Simulation summary

Calculations on wolframite-type ScNbO4 in P2/c with DFT-r2SCAN yield a mean Li half-cell voltage on discharge to 0.05 V of 0.94 V, a lithium storage capacity with a lower cutoff voltage of 0.05 V of 664 mAh/g and a volume expansion on discharge to 0.05 V vs. Li metal of 52 %.